Calculated properties

r2SCAN+rVV10 predicts that a two-layer HfSeS slab has a normal stiffness of 58.1 GPa/nm, a shear stiffness of 16.3 GPa/nm and a gap between the layers' outermost nuclei of 3.076 Å.
r2SCAN+rVV10 predicts that a two-layer TaRhTe₄ slab has a normal stiffness of 54.8 GPa/nm, a shear stiffness of 18.8 GPa/nm and a gap between the layers' outermost nuclei of 2.77 Å.
r2SCAN+rVV10 gives a two-layer Nb₂AgSe₄ slab a normal stiffness of 72.8 GPa/nm, a shear stiffness of 8.8 GPa/nm and a gap between the layers' outermost nuclei of 3.129 Å.
r2SCAN+rVV10 gives a two-layer Pb₃As₂Te₆ slab a normal stiffness of 26.7 GPa/nm, a shear stiffness of 17.3 GPa/nm and a gap between the layers' outermost nuclei of 2.71 Å.
r2SCAN+rVV10 gives bilayer 1T-TaS2 a normal stiffness of 72.8 GPa/nm, a shear stiffness of 23.6 GPa/nm and a gap between the layers' outermost nuclei of 2.938 Å.